pseudocubic Si$_3$P$_4$ (P$\bar{4}$3m, cubic) was studied in M05, where its theoretical smallest direct gap equals 1.883 eV.
AuC$_2$N$_3$ (Cmcm, orthorhombic) was studied in LDA, where its theoretical smallest direct gap equals 1.457 eV.
Li$_2$AcAlSe$_3$S (Cm, monoclinic) was studied in HSE06, where its theoretical smallest direct gap equals 3.328 eV and its hole mass (harmonic mean over directions) equals 0.619 m_e.
Within LAK, Mg$_3$Be$_2$Se$_3$Te$_2$ (R3m, rhombohedral) (at p = 4 GPa) (remark: doubtful: the gap is so narrow that the bands may be crossed or inverted) is found to have a theoretical smallest direct gap of 1.306 eV.
Within SG4, FrGaO$_2$ (I$\bar{4}$2d, tetragonal) (ε$_{biax}$ = -2.4% in the (001) plane) is found to have a theoretical smallest direct gap of 2.811 eV.
Within DD-RSH-CAM, CaAuF$_5$ (P$\bar{1}$, triclinic) (under biaxial strain of +1% in the (001) plane, other dimensions fixed) is found to have a theoretical smallest direct gap of 8.938 eV.
PbCd2SSe2 (Cm) (on the lattice of HgCd2SSe2) was studied in TASK, where its theoretical smallest direct gap equals 2.784 eV.
Within HSE06, ordered In$_{0.6}$Al$_{0.4}$N (I$\bar{4}$m2, tetragonal) is found to have a theoretical smallest direct gap of 1.552 eV. Experimentally, In0.6Al0.4N (alloy, P63mc) has an optical gap of 2.3 eV (film, 298 K, apparent gap, high residual carrier concentration, optical transmittance).